Simulation summary

Co2MgY6 in Immm / r²SCAN / E_hull: 29 meV per atom / cohesive energy: 4.04 eV/atom / Fermi-level density of states: 1.04 per eV per atom / Sommerfeld constant without mass enhancement: 22.14 mJ/(mol K²) / D_calc: 4.79 g/cm3
GaNi4Fe3 in I4/mmm / r²SCAN / E_hull: 24 meV per atom / cohesive energy: 4.59 eV/atom / Fermi-level density of states: 0.50 per eV per atom / Sommerfeld constant without mass enhancement: 9.52 mJ/(mol K²) / D_calc: 8.58 g/cm3